Computed values

According to PBEsol+D3(BJ), Cu2InGaSe4 (I-42m, tetragonal) has a conventional cell volume of 354.6 Å³ and a number of formula units Z of 2.

According to DFT-HSE06, Mn2Fe4Al3Sn3 (Imm2, orthorhombic) has a cell volume V (24 atoms) of 434.1 Å³ and a volume per atom of 18.09 Å³.

According to DFT (LDA), Cu2Sb-type MnAlGe (P4/nmm) has a cell volume of 83.82 Å³ and a number of formula units Z of 2.

According to r²SCAN+rVV10, Sr3NbAs3O (Pnma, orthorhombic) has a unit cell volume (32 atoms) of 884.2 Å³.

According to MS0, gamma-TeO2 has a unit cell volume of 193.6 Å³, a number of formula units Z of 4 and a volume per atom of 16.14 Å³.

According to DFT-r2SCAN, AuCu2Hg (I-4m2, tetragonal) has a unit cell volume of 123.0 Å³, a number of formula units Z of 2 and a volume per atom of 15.38 Å³.

According to DFT-r2SCAN, Ni6In2N (Fm-3m, cubic) has a volume of the conventional unit cell of 427.0 Å³ and a number of atoms in the cell of 36.

According to r²SCAN+rVV10, α-PbO (P4/nmm, tetragonal) has a volume of the conventional unit cell of 79.32 Å³ and a number of formula units Z of 2.